{"formula": "Tl-2212 (Tl2Ba2CaCu2O8)", "xc": "r²SCAN+U", "unit cell volume (30 atoms) [Å³]": 446.4, "volume per atom [Å³]": 14.88}
{"formula": "Co7 Ir1", "sg": "P-6m2", "xc": "DFT-PBEsol", "unit-cell volume (8 atoms) [Å³]": 86.88, "volume per atom [Å³]": 10.86}
{"formula": "SrSnGeO5", "sg": "Pbam", "xc": "DFT-r2SCAN", "unit-cell volume (Z = 4) [Å³]": 409.3, "volume per atom [Å³]": 12.79}
{"formula": "Mo2 P5 Re2 Ta1", "sg": "Amm2", "xc": "DFT (LDA)", "volume of the conventional unit cell [Å³]": 282.1, "number of atoms in the cell": 20}
{"formula": "Ge5 Hf1 N8", "sg": "R-3m", "xc": "SevenNet-l3i5+D3(BJ) (machine-learned potential)", "volume of the unit cell (hexagonal axes, Z = 3) [Å³]": 447.1}
{"formula": "Ag1 Cu2 F8", "sg": "P21/c", "xc": "DFT-r2SCAN", "unit-cell volume (22 atoms) [Å³]": 273.5}
{"formula": "Li4RhNbO6", "sg": "C2", "xc": "DFT-r2SCAN", "unit cell volume [Å³]": 217.4, "number of formula units Z": 2, "volume per atom [Å³]": 9.060}
{"formula": "Ge2S4F", "sg": "C2", "xc": "r²SCAN+rVV10", "conventional cell volume (Z = 4) [Å³]": 639.5}
{"formula": "Be1 N2 W1", "sg": "R3m", "xc": "DFT-r2SCAN", "unit-cell volume (hexagonal axes) [Å³]": 106.4, "number of formula units Z": 3}
{"formula": "F7 K3 Pa1", "sg": "Cm", "xc": "DFT-r2SCAN", "volume of the conventional unit cell [Å³]": 425.9, "number of atoms in the cell": 22}
{"formula": "Sc1 Si1 V1", "sg": "P4/nmm", "xc": "DFT-r2SCAN", "volume of the conventional unit cell (6 atoms) [Å³]": 99.42, "volume per atom [Å³]": 16.57}
{"formula": "FeNi", "sg": "R-3m", "xc": "PET-OMat-S (machine-learned potential)", "unit cell volume (hexagonal axes) [Å³]": 67.31, "number of atoms in the cell": 6}